- tetragonal Mn₄Pd₄Pt₅ intermetallic [I4/m]: r2SCAN calculated energy gap 0.00 eV
- rhombohedral SrNiPd₂Ga₄ intermetallic [R3̄m]: r2SCAN calculated energy gap 0.00 eV
- orthorhombic LiB₂C₅N [Imm2]: HSE06 calculated energy gap 1.10 eV
- hexagonal Mn₃Sn [P6₃/mmc]: HSE12 calculated energy gap 0.00 eV; vs measured: band gap 0 eV (a metal, no gap)
- tetragonal Hf₃Pt₄Sb₄ (hafnium platinum antimonide) [I4̄2m]: HSE06 calculated energy gap 1.28 eV
- Ta4MoS10 [Cm]: HSE06 calculated energy gap 0.00 eV
- tetragonal Fe₈Co₂AlSn intermetallic [I4/mmm]: r2SCAN calculated energy gap 0.00 eV
- orthorhombic Na₃IrO₄ (sodium iridium oxide) [Cmmm]: HSE06 calculated energy gap 2.26 eV
- cubic Rb₂TiAt₆ [Fm3̄m]: r2SCAN+rVV10 calculated energy gap 0.69 eV
- LuFeTeO6 [P-31c]: HSE06 calculated energy gap 3.89 eV
- orthorhombic LuYGaSbO₇ [Imma]: G0W0 with spin-orbit coupling calculated energy gap 5.01 eV
- α-Cs2MoO4 [Pnma]: HSE06 calculated energy gap 6.30 eV